Computed values

Crystal & Theory & Result \\
\hline
hexagonal Zr$_{5}$Ge$_{3}$(10$\bar{1}$0) grown on orthorhombic CaZrO$_{3}$(100) & r²SCAN+rVV10 & shortest distance across 2.01 Å; interface dipole 0.675 eV \\
face-centered cubic Au(111) grown on cubic MgTe$_{2}$(100) & r²SCAN+rVV10 & shortest distance across 2.66 Å; interface dipole 0.429 eV \\
tetragonal Ba$_{2}$CaWO$_{6}$(001) grown on cubic Si(100), fit 2 & r²SCAN+rVV10 & shortest distance across 1.69 Å; interface dipole -3.61 eV \\
tetragonal ZrAl$_{3}$(101) grown on rhombohedral RbTbS$_{2}$(10$\bar{1}$4) & r²SCAN+rVV10 & shortest distance across 2.41 Å; interface dipole 1.42 eV \\
P63/mmc V2GaC(0001) on Pnma GdAlO3(110) & r²SCAN+rVV10 & shortest distance across 1.96 Å; interface dipole 1.48 eV \\
orthorhombic Ir$_{2}$Si(100) grown on orthorhombic SnS(100) & r²SCAN+rVV10 & shortest distance across 2.29 Å; interface dipole 0.989 eV \\
hexagonal AlN(10$\bar{1}$0) grown on SiO$_{2}$(110) [I$\bar{4}$2d] & r²SCAN+rVV10 & shortest distance across 1.71 Å \\
cubic ZrRh$_{3}$(110) grown on tetragonal Bi$_{2}$O$_{2}$Se(103) & r²SCAN+rVV10 & shortest distance across 2.05 Å \\
Pmn21 WTe2(001) on Pnma Sr2Sn(101) & r²SCAN+rVV10 & shortest distance across 3.00 Å; interface dipole 1.67 eV \\
Im-3m Na(110) on Pbcn Rh2O3(001) & r²SCAN+rVV10 & shortest distance across 2.17 Å; interface dipole -2.84 eV \\
monoclinic B$_{4}$C(010) grown on rhombohedral GeTe(11$\bar{2}$0) & r²SCAN+rVV10 & shortest distance across 2.04 Å; interface dipole -0.50 eV \\
cubic TbHg(110) grown on cubic YNiBi(110) & r²SCAN+rVV10 & shortest distance across 2.73 Å; interface dipole 0.16 eV \\
Pm-3m ScPt3(111) on P63/mmc MoTe2(0001) & r²SCAN+rVV10 & shortest distance across 2.72 Å; interface dipole 0.64 eV \\
cubic ZnTe(110) grown on orthorhombic Sr$_{3}$P$_{4}$(100) & r²SCAN+rVV10 & shortest distance across 2.30 Å \\
cubic BaMoO$_{3}$(111) grown on orthorhombic MgGeN$_{2}$(010) & r²SCAN+rVV10 & shortest distance across 1.82 Å; interface dipole -0.0336 eV \\
hexagonal Nb$_{3}$Te$_{4}$(10$\bar{1}$0) grown on TiO$_{2}$(101) [I4$_{1}$/amd] & r²SCAN+rVV10 & shortest distance across 2.34 Å; interface dipole -1.41 eV \\
cubic HfC(100) grown on monoclinic HfZrO$_{4}$(001) [ferroelectric hafnia (100)] & r²SCAN+rVV10 & shortest distance across 2.07 Å; interface dipole -0.974 eV \\
Fm-3m Ir2P(110) on P63mc AlN(11-20) & r²SCAN+rVV10 & shortest distance across 2.11 Å; interface dipole 0.95 eV \\
hexagonal Ti$_{2}$AlC(0001) grown on cubic InP(111)B & r²SCAN+rVV10 & shortest distance across 2.42 Å; interface dipole -0.533 eV \\
anti-ThCr2Si2-type La$_{2}$BiO$_{2}$(101) grown on antifluorite Na$_{2}$Te(110) & r²SCAN+rVV10 & shortest distance across 2.16 Å; interface dipole -0.259 eV \\
cubic Fe(100) grown on tetragonal PrOI(001) & r²SCAN+rVV10 & shortest distance across 3.48 Å; interface dipole 0.37 eV \\
P63/mmc Os(10-10) on I41/amd NbBO4(110) & r²SCAN+rVV10 & shortest distance across 2.05 Å; interface dipole -1.28 eV \\
orthorhombic RuB$_{2}$(100) grown on monoclinic CuNbO$_{3}$(021) & r²SCAN+rVV10 & shortest distance across 1.43 Å; interface dipole 0.09 eV \\
I41md NbAs(001) on P41212 TeO2(100) & r²SCAN+rVV10 & shortest distance across 1.90 Å \\